When ordered LaAg₂In₀.₅Ga₁.₅ (#115) is calculated with r2SCAN, the states at the Fermi level is 0.62 per eV per atom.
We ran r2SCAN+U on Mn(CO3)2 (P21/c) (at 600 K) and found that its frequency below which heat is carried in 100 nm grains (50%) is 97 cm-1 and its frequency below which heat is carried in 100 nm grains (90%) is 275 cm-1.
We ran r2SCAN on HfNbTiZn (#99) and found that its states at Fermi level with spin-orbit coupling is 0.97 per eV per atom and its cohesive energy with spin-orbit coupling is 4.71 eV/atom.
When Ni₄PbSc (#65) (cell parameters taken from ScNi₄Ga) is calculated with HSE03, the density of states within about 0.2 eV of the Fermi level is 0.566 states/eV per atom.